DFT results

Q: What does r2SCAN give for thorium nitride chloride in P4/nmm?
A: The r.m.s. amplitude of thermal vibration of Th along the c-axis at T = 298 K is 0.071 Å, the Th RMS displacement ⊥ c at 298 K is 0.064 Å, the r.m.s. amplitude of thermal vibration of N along the c-axis at T = 298 K is 0.088 Å, the N RMS displacement ⊥ c at 298 K is 0.069 Å, the r.m.s. amplitude of thermal vibration of Cl along the c-axis at T = 298 K is 0.097 Å and the Cl RMS displacement ⊥ c at 298 K is 0.118 Å.

Q: What does r2SCAN give for Sr2PtInO6 in P2_1/c?
A: The In rms displacement from equilibrium along a, ⟨u_a²⟩^(1/2), at 298 K is 0.064 Å, the RMS atomic displacement (In, b axis, 298 K) is 0.064 Å, the r.m.s. amplitude of thermal vibration of In along the c-axis at T = 298 K is 0.064 Å, the O rms displacement from equilibrium along a, ⟨u_a²⟩^(1/2), at 298 K is 0.090 Å, the RMS atomic displacement (O, b axis, 298 K) is 0.096 Å and the r.m.s. amplitude of thermal vibration of O along the c-axis at T = 298 K is 0.092 Å.

Q: What does r2SCAN+rVV10 give for CuIn4AlSe8 in P-42m?
A: The r.m.s. amplitude of thermal vibration of Se along the c-axis at T = 298 K is 0.110 Å and the Se RMS displacement ⊥ c at 298 K is 0.120 Å.

Task: estimate the r2SCAN+rVV10 result for Cs2Ag2HfS4 in C222.
Answer: Cs rms displacement from equilibrium along a, ⟨u_a²⟩^(1/2), at 298 K 0.170 Å, RMS atomic displacement (Cs, b axis, 298 K) 0.160 Å, r.m.s. amplitude of thermal vibration of Cs along the c-axis at T = 298 K 0.147 Å, Ag rms displacement from equilibrium along a, ⟨u_a²⟩^(1/2), at 298 K 0.153 Å, RMS atomic displacement (Ag, b axis, 298 K) 0.166 Å and r.m.s. amplitude of thermal vibration of Ag along the c-axis at T = 298 K 0.150 Å

Task: estimate the r2SCAN result for LaNiSn in Pnma.
Answer: Sn rms displacement from equilibrium along a, ⟨u_a²⟩^(1/2), at 298 K 0.089 Å, RMS atomic displacement (Sn, b axis, 298 K) 0.084 Å and r.m.s. amplitude of thermal vibration of Sn along the c-axis at T = 298 K 0.093 Å

Q: What does r2SCAN give for Sr3HoRhO6 in R-3c?
A: The r.m.s. amplitude of thermal vibration of Sr along the c-axis at T = 298 K is 0.074 Å, the Sr RMS displacement ⊥ c at 298 K is 0.074 Å, the r.m.s. amplitude of thermal vibration of Ho along the c-axis at T = 298 K is 0.057 Å, the Ho RMS displacement ⊥ c at 298 K is 0.064 Å, the r.m.s. amplitude of thermal vibration of Rh along the c-axis at T = 298 K is 0.052 Å and the Rh RMS displacement ⊥ c at 298 K is 0.057 Å.

Task: estimate the r2SCAN+rVV10 result for ABBF in R3.
Answer: r.m.s. amplitude of thermal vibration of B along the c-axis at T = 298 K 0.116 Å, B RMS displacement ⊥ c at 298 K 0.063 Å, r.m.s. amplitude of thermal vibration of O along the c-axis at T = 298 K 0.149 Å, O RMS displacement ⊥ c at 298 K 0.064 Å, r.m.s. amplitude of thermal vibration of F along the c-axis at T = 298 K 0.118 Å and F RMS displacement ⊥ c at 298 K 0.137 Å

Q: What does r2SCAN give for lithium thioantimonite in Pna2_1?
A: The Li rms displacement from equilibrium along a, ⟨u_a²⟩^(1/2), at 298 K is 0.160 Å, the RMS atomic displacement (Li, b axis, 298 K) is 0.149 Å, the r.m.s. amplitude of thermal vibration of Li along the c-axis at T = 298 K is 0.185 Å, the Sb rms displacement from equilibrium along a, ⟨u_a²⟩^(1/2), at 298 K is 0.111 Å, the RMS atomic displacement (Sb, b axis, 298 K) is 0.114 Å and the r.m.s. amplitude of thermal vibration of Sb along the c-axis at T = 298 K is 0.113 Å.